Calculated properties

Sr-Pd-Zn compound Sr₂PdZn₂ (space group C2/m) by r2SCAN => reflectivity (450 nm) 56 %, reflectivity (550 nm) 60 %, reflectivity (633 nm) 61 %, reflectivity (650 nm) 62 %
beryllium cadmium selenide BeCdSe₂ (space group Pna2₁), (100) surface plane, 16.8 Å film by LDA (remark: doubtful: it includes the strain energy of another functional's geometry) => surface formation energy 0.47 J m⁻²
SbSe₃Y (space group P2₁/m), 121Sb Mössbauer spectroscopy by r²SCAN+rVV10 => isomer shift (IS) at the Sb site relative to InSb -6.71 mm/s, Sb quadrupole coupling constant 4.30 mm/s, antimony electric field gradient (V_zz) -9.81 ×10²¹ V/m², EFG asymmetry (Sb) 0.00
cesium rubidium iodide CsRb₂I₃ (space group P3̄m1) by HSE06 => calculated minimum direct energy gap 4.799 eV